{"compound": "Mg2Pd3Sn2", "space_group": "R3m, rhombohedral", "method": "r²SCAN+D3(BJ)", "cell volume (hexagonal axes) [Å³]": 379.1, "number of formula units Z": 3}
{"compound": "TiNbVN3", "space_group": "Imm2", "method": "TPSS", "cell volume [Å³]": 118.6, "number of atoms in the cell": 12}
{"compound": "Ca5Au4Pb", "space_group": "P4/mmm, tetragonal", "method": "r2SCAN meta-GGA", "cell volume [Å³]": 247.7, "number of formula units Z": 1}
{"compound": "wurtzite boron monoarsenide", "method": "GFN1-xTB (tight binding)", "cell volume [Å³]": 52.26, "number of formula units Z": 2, "volume per atom [Å³]": 13.07}
{"compound": "La2SbO2", "space_group": "I4/mmm", "method": "SevenNet-l3i5 (machine-learned potential)", "cell volume (Z = 2) [Å³]": 231.6}
{"compound": "SnCSi6", "space_group": "R3m, rhombohedral", "method": "GFN1-xTB (tight binding)", "cell volume (hexagonal axes, 24 atoms) [Å³]": 474.4}
{"compound": "SnCdO2", "space_group": "P4mm, tetragonal", "method": "DFT-LDA", "cell volume (4 atoms) [Å³]": 64.49, "volume per atom [Å³]": 16.12}
{"compound": "LiAsCr4O8", "space_group": "Imm2, orthorhombic", "method": "PW91", "cell volume (Z = 2) [Å³]": 304.2}
{"compound": "titanium orthosilicate", "space_group": "P2, monoclinic", "method": "rigid-ion Morse (force field)", "cell volume [Å³]": 279.7, "number of atoms in the cell": 18}
{"compound": "HfTi4Os", "space_group": "C2/m, monoclinic", "method": "r2SCAN meta-GGA", "cell volume [Å³]": 205.3, "number of formula units Z": 2}
{"compound": "geikielite (magnesium titanium trioxide)", "space_group": "R-3, rhombohedral", "method": "rigid-ion Morse (force field)", "cell volume (hexagonal axes) [Å³]": 317.1, "number of atoms in the cell": 30, "volume per atom [Å³]": 10.57}
{"compound": "Li4OI2", "space_group": "I4/mmm", "method": "r2SCAN meta-GGA", "cell volume [Å³]": 266.2, "number of atoms in the cell": 14}